Simulation summary

| compound | symmetry | system | theory | result | expt. |
|---|---|---|---|---|---|
| Cs2NaTbCl6 | Fm-3m | electrons | r²SCAN with spin–orbit coupling | maximum S²σ/τ at room temperature 11 ×10¹⁰ W/(m K² s); maximum S²σ/τ at 600 K 24 ×10¹⁰ W/(m K² s); maximum S²σ/τ at 900 K 29 ×10¹⁰ W/(m K² s) | - |
| Ti6C3O2N | C2/m | - | r2SCAN | D(EF) 0.31 per eV per atom | - |
| ε-ferric oxyhydroxide | - | temp. 600 K | r²SCAN+U | intragranular κ_lat along the a axis (grain size 100 nm) 6.3 W/mK; intragranular κ_lat along the b axis (grain size 100 nm) 3.8 W/mK; intragranular κ_lat along the c axis (grain size 100 nm) 4.7 W/mK | - |
| NH4Cl (ammonium chloride) | P-43m | - | SCAN | incompressibility 28 GPa | NH4Cl (solid, Pm-3m): bulk modulus 19.7 GPa |
| V2Pd4Pt3 | C2/m | - | r2SCAN | Vzz(V) 0.75 ×10²¹ V/m²; EFG asymmetry parameter η at the V site 0.82; magnitude of the V quadrupole coupling constant 0.948 MHz; highest V NQR frequency 0.188 MHz | - |
| LiTiCoSn | F-43m | with the lattice vectors of LiTiRhSn | LDA | calculated band gap 0.96 eV | - |
| orthorhombic tantalum nickel selenide | - | (010) face, terminated by 2 Se, with 2 Se and Se beneath | r²SCAN+rVV10 | E_vac − EF 5.11 eV | - |
| BaCoTeO6 | C2 | temp. 300 K | r²SCAN+U | lattice thermal conductivity along the a axis 7.5 W/mK; κL,b 6.3 W/mK; c-axis lattice thermal conductivity 4.3 W/mK | - |
| (B3P4H16)(BF4) | P1 | (110) surface | r²SCAN+rVV10 | specific surface energy 0.13 J/m2 | - |
| M'-YTaO4 | P2/c | Na substituting for Ta, 12.5% Na | r²SCAN+D3(BJ)-ATM | total spin magnetic moment of the cell 4 Bohr magnetons; maximum site-projected spin moment 0.812 Bohr magnetons | - |
| AuNpI5 | C2/c | - | r²SCAN+rVV10 | largest sphere-integrated spin magnetisation 3.17 Bohr magnetons; altermagnetic stabilisation energy, min E_other − min EAM -0.7 meV per magnetic atom | - |
| SrTa3O6 | R3m | Ba incorporated on the Sr sublattice (Ba_Sr), 1 of 5 replaced | r2SCAN | unit-cell edge length a 12.16 Å; lattice parameter c 2.827 Å; ⟨dNN⟩ (dopant site, 8-fold coordination) 2.703 Å; lattice volume change on a per-atom basis 0.499 % | - |
| Ca3SnH2 | Cmcm | electrons | HSE06 with spin–orbit coupling | S (600 K, doping 1e+18 cm⁻³) -422 uV/K; S (600 K, doping 1e+19 cm⁻³) -259 uV/K; S (600 K, doping 1e+20 cm⁻³) -98 uV/K | - |
| Rb2Cu2US4 | C2/m | - | r2SCAN | magnitude of the Cu quadrupole coupling constant 6.64 MHz; highest Cu NQR frequency 3.43 MHz | - |
| SrCu3Sn4O12 | Im-3 | temp. 300 K | r2SCAN | isotopically pure lattice thermal conductivity 14 W/mK; heat capacity at constant volume (Cv) 2.82 MJ/(m³ K); mode-heat-capacity-weighted average anharmonic linewidth as a percentage of frequency 1.0; third-order anharmonic force in classically sampled thermal configurations as a percent of the harmonic force 15 | - |
| KTlIrF6 | P-31c | - | r2SCAN | Vzz(K) 1.82 ×10²¹ V/m²; EFG asymmetry parameter η at the K site 0.13; magnitude of the K quadrupole coupling constant 2.66 MHz; highest K NQR frequency 1.33 MHz; Vzz(Tl) 6.71 ×10²¹ V/m²; EFG asymmetry parameter η at the Tl site 0.99 | - |